Computed values

scandium oxybromide/PbBi₂Te₄ bilayer by r2SCAN+rVV10 with HSE06 band edges (remark: this method failed a lab check: barrier for holes) => valence band offset (PbBi₂Te₄ relative to ScOBr) 2.56 eV
Cu2WS4 on GaS by r2SCAN+rVV10 with HSE06 band edges (remark: this method failed a lab check: barrier for holes) => valence band offset (GaS relative to Cu₂WS₄) -0.498 eV
arsenene on HfNCl by r2SCAN+rVV10 with HSE06 band edges (remark: this method failed a lab check: barrier for holes) => valence band offset (HfNCl relative to arsenene) -1.83 eV
PtSeS/W₀.₇₅Mo₀.₂₅Te₂ bilayer by r2SCAN+rVV10 with HSE06 band edges (remark: this method failed a lab check: barrier for holes) => valence band offset (W0.75Mo0.25Te2 relative to PtSeS) 1.73 eV
hafnium disulfide/MoSi₂N₄ bilayer by r2SCAN+rVV10 with HSE06 band edges (remark: this method failed a lab check: barrier for holes) => valence band offset (MoSi₂N₄ relative to HfS₂) 0.929 eV
Mo0.75W0.25Te2 on MoTeSe by r2SCAN+rVV10 with HSE06 band edges (remark: this method failed a lab check: barrier for holes) => valence band offset (MoTeSe relative to Mo₀.₇₅W₀.₂₅Te₂) -0.694 eV